crystal; symmetry; method; result
Rb₃UNp₃Se₈; R-3m; r2SCAN+rVV10 shifted to the HSE06 gap; "refractive index at long wavelengths 2.32; electronic permittivity 5.40; refractive index at 589 nm 2.62; birefringence at long wavelengths 0.353; birefringence at 589 nm 0.697; onset of direct absorption at 1 per μm 1.83 eV"
BiNi₂BP₂O₁₀; P2₁/m; r2SCAN+U shifted to the HSE06 gap; "refractive index at long wavelengths 1.84; electronic permittivity 3.38; refractive index at 589 nm 1.86; birefringence at long wavelengths 0.020; birefringence at 589 nm 0.023; Abbe number 50"
TlBi(CO₃)₂; C2/c; r2SCAN shifted to the HSE06 gap; "refractive index at long wavelengths 1.90; electronic permittivity 3.61; refractive index at 589 nm 1.94; birefringence at long wavelengths 0.147; birefringence at 589 nm 0.160; Abbe number 32"
K2NaLiO2; Ibam; r2SCAN shifted to the HSE06 gap; "refractive index at long wavelengths 1.68; electronic permittivity 2.83; refractive index at 589 nm 1.71; birefringence at long wavelengths 0.025; birefringence at 589 nm 0.028; Abbe number 30"
Al5P3Se3; Pmm2; r2SCAN shifted to the HSE06 gap; "refractive index at long wavelengths 2.52; electronic permittivity 6.37; refractive index at 589 nm 2.67; birefringence at long wavelengths 0.028; birefringence at 589 nm 0.033; onset of direct absorption at 1 per μm 3.43 eV"
2H-BaCoO₃; P6₃/mmc; r2SCAN+U shifted to the HSE06 gap; "refractive index at long wavelengths 2.32; electronic permittivity 5.38; refractive index at 589 nm 2.47; birefringence at long wavelengths 0.285; birefringence at 589 nm 0.369; onset of direct absorption at 1 per μm 3.03 eV"
Fe₂₁O₂₃; P1; r2SCAN+U shifted to the HSE06 gap; "refractive index at long wavelengths 2.28; electronic permittivity 5.18; refractive index at 589 nm 2.41; birefringence at long wavelengths 0.096; birefringence at 589 nm 0.192; onset of direct absorption at 1 per μm 1.74 eV"
MgGe₄V₈O₁₆F₈; P1; r2SCAN+U shifted to the HSE06 gap; "refractive index at long wavelengths 1.98; electronic permittivity 3.92; refractive index at 589 nm 2.34; birefringence at long wavelengths 0.325; birefringence at 589 nm 1.101; onset of direct absorption at 1 per μm 1.86 eV"